Computed values

orthorhombic palladium platinum boride (PdPtB) in #43 by DFT-r2SCAN => energy above hull (E_hull) 21 meV/atom, atomisation energy per atom 5.62 eV/atom, density of states at the Fermi energy 0.28 per eV per atom, γ_band 1.98 mJ/(mol K²), mass per unit volume 13.6 g/cm³, DFT+SOC formation energy -0.279 eV/atom
monoclinic zirconium cobalt nickel antimonide (Zr4CoNiSb2) in #6 by DFT-r2SCAN => energy above hull (E_hull) 70 meV/atom, atomisation energy per atom 5.27 eV/atom, density of states at the Fermi energy 0.52 per eV per atom, γ_band 9.76 mJ/(mol K²), mass per unit volume 7.58 g/cm³, DFT+SOC formation energy -0.620 eV/atom
tetragonal lanthanum manganese nickel silicide (LaMnNiSi2) in #119 by DFT-r2SCAN => energy above hull (E_hull) 12 meV/atom, atomisation energy per atom 4.92 eV/atom, density of states at the Fermi energy 0.37 per eV per atom, γ_band 4.35 mJ/(mol K²), mass per unit volume 5.92 g/cm³
Hf4Nb2Al3C3 in C2/c by DFT-r2SCAN => energy above hull (E_hull) 44 meV/atom, atomisation energy per atom 6.72 eV/atom, density of states at the Fermi energy 0.32 per eV per atom, γ_band 9.1 mJ/(mol K²), mass per unit volume 8.92 g/cm³, DFT+SOC formation energy -0.729 eV/atom
orthorhombic SrLaPd intermetallic in #63 by r²SCAN+rVV10 => energy above hull (E_hull) 44 meV/atom, atomisation energy per atom 4.04 eV/atom, density of states at the Fermi energy 0.91 per eV per atom, γ_band 6.45 mJ/(mol K²), mass per unit volume 5.34 g/cm³
Ti2PtP2 in P63/mmc by DFT-r2SCAN => energy above hull (E_hull) 187 meV/atom, atomisation energy per atom 5.36 eV/atom, density of states at the Fermi energy 0.37 per eV per atom, γ_band 4.30 mJ/(mol K²), mass per unit volume 7.44 g/cm³, DFT+SOC formation energy -0.987 eV/atom
a-Nb0.61Ti0.39O2.3 by r²SCAN+rVV10 (remark: a learned potential made the glass) => phonon entropy at 300 K 2.24 k_B per atom, energy of zero-point motion 72.9 meV/atom
orthorhombic scandium platinum antimonide (Sc2PtSb) in #38 by DFT-r2SCAN => energy above hull (E_hull) 83 meV/atom, atomisation energy per atom 5.21 eV/atom, density of states at the Fermi energy 0.38 per eV per atom, γ_band 3.56 mJ/(mol K²), mass per unit volume 7.95 g/cm³, DFT+SOC formation energy -1.122 eV/atom
orthorhombic Lu6Ni2Ga intermetallic in #71 by PBEsol+DMFT at 600 K with a fixed double counting => spectral weight on magnetic ions normalised to the total at the poorer edge of the DMFT energy gap, assigned 0 if there is no gap or a broad band sets it 0.00 %, electronic heat capacity coefficient by DMFT 17.91 mJ/(mol K²)
orthorhombic calcium gold phosphide (Ca6Au5P) in #65 by DFT-r2SCAN => energy above hull (E_hull) 53 meV/atom, atomisation energy per atom 3.64 eV/atom, density of states at the Fermi energy 0.44 per eV per atom, γ_band 12.6 mJ/(mol K²), mass per unit volume 7.50 g/cm³, DFT+SOC formation energy -0.890 eV/atom
a-Se0.64Ge0.26Sn0.1 by r²SCAN+rVV10 (remark: a learned potential made the glass) => phonon entropy at 300 K 4.91 k_B per atom, energy of zero-point motion 27.1 meV/atom
TiCoSi in P-62m by PBEsol+DMFT => linear specific heat coefficient γ 7.488 mJ/(mol K²)